First-principles data

Within HSE06 with r²SCAN's spin-orbit shift, 1L-MoSi2N4/1L-WTe2 is found to have a theoretical lower sheet's gap of 1.14 eV and a theoretical upper sheet's gap of 2.40 eV.